Nb2CrP [C2] by PBE -> unit-cell volume (32 atoms) 483.2 Å³
CdCl2-type NiI2 [R-3m] by optB86b-vdW -> volume of the conventional unit cell (hexagonal axes) 253.2 Å³, number of formula units Z 3
TlMnF4 [C2/c] by r2SCAN+U -> unit cell volume 362.6 Å³, number of atoms in the cell 24
CaAuP [Amm2] by PET-OMAD-S (machine-learned potential) -> cell volume V (6 atoms) 122.6 Å³